With r2SCAN, we obtain for Li₆O₆U [R3̄m] a largest ωLO among the polar modes of 737 cm^-1.
With r²SCAN and r²SCAN+rVV10, we obtain for Ba₃PtSe₂ [Immm] a largest ωLO among the polar modes of 166 cm^-1.
With r2SCAN, we obtain for NdO₄P [P2₁/c] a largest ωLO among the polar modes of 1176 cm^-1.